formula	space group	method	result
Na3WO3N	Pmn21	r2SCAN meta-GGA	hole effective mass along the c axis 5.5 m0; hole effective mass along the a axis 12 m0; m_h* along b 23 m0
RbTb2CuS4	Cmcm	r2SCAN meta-GGA	hole effective mass along the a axis 0.52 m0; hole effective mass along the c axis 1.7 m0; m_h* along b 5.3 m0
Bi3CmS6	P21/m	r2SCAN+rVV10	hole effective mass along the a axis 0.67 m0; m_h* along b 1.3 m0; effective mass of holes along c* 6.6 m0
K3EuSb2O6	P-3m1	r2SCAN meta-GGA	hole effective mass in the ab plane 3.8 m0; hole effective mass along the c axis 5.0 m0